First-principles data

According to HSE, a nearest-neighbor Hf_La–N_O pair in A-type La2O3 has a binding energy (positive if they attract) (Hf_La(+1) + N_O(-1) → Hf_La–N_O(0)) of 0.41 eV.
According to HSE, a nearest-neighbor Ta_Zr–V_Zr pair in monoclinic ZrO2 (remark: the host may rearrange around Ta_Zr–v_Zr(+1); the host may rearrange around v_Zr(0); v_Zr can rearrange into a lower defect) has a binding energy (positive if they attract) (Ta_Zr(+1) + v_Zr(0) → Ta_Zr–v_Zr(+1)) of 0.22 eV.
According to r²SCAN, La on Hf's site next to Sc on Hf's site in HfO2 [Pca21] (remark: the host may rearrange around La_Hf–Sc_Hf(+1); the host may rearrange around La_Hf(+1)) has a binding energy (positive if they attract) (La_Hf(+1) + Sc_Hf(0) → La_Hf–Sc_Hf(+1)) of 0.60 eV.
At the HSE level, a nearest-neighbor H_i–H_i pair in alpha-Al2O3 [R-3c, #167] shows a binding energy (positive if they attract) (H_i(+1) + H_i(+1) → H_i–H_i(+2)) of 0.32 eV, a binding energy (positive if they attract) (H_i(-1) + H_i(+1) → H_i–H_i(0)) of 3.05 eV and a binding energy (positive if they attract) (H_i(-1) + H_i(-1) → H_i–H_i(-2)) of -0.25 eV.
According to PBE0, a nearest-neighbor Zr_Si–V_Si pair in quartz (SiO2) [P3221, #154] (remark: Zr_Si–v_Si(-4) can rearrange into a lower defect; Zr_Si–v_Si(-4) has rearranged away from the named sites; Zr_Si–v_Si(-4) may not be converged; Zr_Si–v_Si can rearrange into a lower defect; v_Si(-4) may not be converged) has a binding energy (positive if they attract) (Zr_Si(0) + v_Si(-4) → Zr_Si–v_Si(-4)) of 1.48 eV.
According to HSE, a nearest-neighbor Si_Ge–Sn_Ge pair in alpha-Ge has a binding energy (positive if they attract) (Fermi level at the valence band's top) of -0.01 eV, a binding energy (positive if they attract) (Fermi level at mid-gap) of -0.01 eV, a binding energy (positive if they attract) (Fermi level at the conduction band's bottom) of -0.01 eV and a binding energy (positive if they attract) (between neutral defects) of -0.01 eV.
At the HSE level, a nearest-neighbor Al_Ge–N_O pair in rutile GeO2 (remark: Al_Ge–N_O(+3) has rearranged away from the named sites; the host may rearrange around N_O(+4)) shows a binding energy (positive if they attract) (Al_Ge(-1) + N_O(+4) → Al_Ge–N_O(+3)) of 2.81 eV.
According to HSE, a nearest-neighbor C_O–Ge_In pair in c-In2O3 (remark: the host may rearrange around C_O–Ge_In(+5); C_O–Ge_In(+5) may not be converged; the host may rearrange around C_O(+4)) has a binding energy (positive if they attract) (C_O(+4) + Ge_In(+1) → C_O–Ge_In(+5)) of -0.37 eV.
At the r²SCAN level, a nearest-neighbor Cu_Ga–Se_As pair in zinc-blende GaAs shows a binding energy (positive if they attract) (Cu_Ga(-1) + Se_As(+1) → Cu_Ga–Se_As(0)) of 0.60 eV and a binding energy (positive if they attract) (Cu_Ga(-2) + Se_As(+1) → Cu_Ga–Se_As(-1)) of 0.84 eV.
At the HSE level, a vacancy of O next to a vacancy of Si in Si2N2O [Cmc21] (remark: v_O–v_Si(-4) may not be converged; v_Si(-4) may not be converged; v_Si can rearrange into a lower defect) shows a binding energy (positive if they attract) (v_O(0) + v_Si(-4) → v_O–v_Si(-4)) of 1.45 eV.
At the PBE0 level, a nearest-neighbor V_O–H_i pair in zircon-type ZrSiO4 (remark: the atom fills the vacancy) shows a binding energy (positive if they attract) (v_O(0) + H_i(+1) → v_O–H_i(+1)) of 2.01 eV.
According to PBE0, a nearest-neighbor F_O–Mg_Sc pair in C-type Sc2O3 (remark: a level of F_O–Mg_Sc(-2) may be missing) has a binding energy (positive if they attract) (F_O(-1) + Mg_Sc(-1) → F_O–Mg_Sc(-2)) of -0.03 eV.
According to HSE, a nearest-neighbor C_Ga–Mn_Ga pair in wurtzite GaN [P63mc, #186] has a binding energy (positive if they attract) (Fermi level at the valence band's top) of 0.10 eV, a binding energy (positive if they attract) (Fermi level at mid-gap) of 0.81 eV, a binding energy (positive if they attract) (Fermi level at the conduction band's bottom) of 0.81 eV and a binding energy (positive if they attract) (between neutral defects) of 2.41 eV.
According to HSE, Mg on Si's site next to P on Si's site in 4H-SiC [P63mc] has a binding energy (positive if they attract) (Mg_Si(0) + P_Si(+1) → Mg_Si–P_Si(+1)) of 0.26 eV, a binding energy (positive if they attract) (Mg_Si(-1) + P_Si(+1) → Mg_Si–P_Si(0)) of 0.64 eV and a binding energy (positive if they attract) (Mg_Si(-2) + P_Si(+1) → Mg_Si–P_Si(-1)) of 1.00 eV.
At the HSE level, Sb on Si's site next to a vacancy of Si in zinc-blende SiGe [F-43m] (an ordered alloy) (remark: Sb_Si–v_Si(+1) can rearrange into a lower defect; Sb_Si–v_Si can rearrange into a lower defect) shows a binding energy (positive if they attract) (Fermi level at the valence band's top) of 0.25 eV.
At the r²SCAN level, Hf on Ga's site next to Mg on Ga's site in β-Ga2O3 [C2/m] shows a binding energy (positive if they attract) (Hf_Ga(+1) + Mg_Ga(0) → Hf_Ga–Mg_Ga(+1)) of 0.24 eV and a binding energy (positive if they attract) (Hf_Ga(+1) + Mg_Ga(-1) → Hf_Ga–Mg_Ga(0)) of 0.56 eV.
According to r²SCAN, a nearest-neighbor O_N–H_i pair in β-Si3N4 has a binding energy (positive if they attract) (O_N(+1) + H_i(+1) → O_N–H_i(+2)) of -0.86 eV.
At the HSE level, a nearest-neighbor N_Si–Ni_i pair in diamond cubic Si (remark: the host may rearrange around N_Si–Ni_i(-1)) shows a binding energy (positive if they attract) (Fermi level at mid-gap) of 0.54 eV and a binding energy (positive if they attract) (Fermi level at the conduction band's bottom) of 0.90 eV.
According to HSE, Na on Ca's site next to interstitial F in CaF2 [Fm-3m] has a binding energy (positive if they attract) (Na_Ca(0) + F_i(0) → Na_Ca–F_i(0)) of 0.49 eV, a binding energy (positive if they attract) (Na_Ca(-1) + F_i(0) → Na_Ca–F_i(-1)) of 0.22 eV and a binding energy (positive if they attract) (Na_Ca(-1) + F_i(-1) → Na_Ca–F_i(-2)) of -0.38 eV.
At the HSE level, a nearest-neighbor Ga_Hf–H_i pair in ordered Hf0.5Zr0.5O2 [Pc, #7] (an ordered alloy) shows a binding energy (positive if they attract) (Fermi level at mid-gap) of 0.59 eV and a binding energy (positive if they attract) (between neutral defects) of 4.99 eV.
At the r²SCAN level, a nearest-neighbor Si_Y–V_Y pair in cubic Y2O3 (remark: the host may rearrange around Si_Y–v_Y(+1)) shows a binding energy (positive if they attract) (Si_Y(+1) + v_Y(0) → Si_Y–v_Y(+1)) of 1.38 eV.
At the r²SCAN level, a nearest-neighbor Ag_Zn–Li_Zn pair in wurtzite ZnO [P63mc, #186] (remark: Li_Zn probably holds its hole too weakly here) shows a binding energy (positive if they attract) (Ag_Zn(+1) + Li_Zn(-1) → Ag_Zn–Li_Zn(0)) of 0.40 eV, a binding energy (positive if they attract) (Ag_Zn(0) + Li_Zn(-1) → Ag_Zn–Li_Zn(-1)) of 0.14 eV and a binding energy (positive if they attract) (Ag_Zn(-1) + Li_Zn(-1) → Ag_Zn–Li_Zn(-2)) of -0.41 eV.
According to r²SCAN, a nearest-neighbor Cl_Se–V_Se pair in 2H-WSe2 [P63/mmc, #194] has a binding energy (positive if they attract) (Cl_Se(+1) + v_Se(0) → Cl_Se–v_Se(+1)) of 0.14 eV and a binding energy (positive if they attract) (Cl_Se(+1) + v_Se(-1) → Cl_Se–v_Se(0)) of 0.65 eV.
According to r²SCAN, a nearest-neighbor O_P–Si_Ga pair in zinc-blende GaP [F-43m, #216] has a binding energy (positive if they attract) (O_P(+1) + Si_Ga(+1) → O_P–Si_Ga(+2)) of -0.03 eV and a binding energy (positive if they attract) (O_P(-1) + Si_Ga(+1) → O_P–Si_Ga(0)) of 0.98 eV.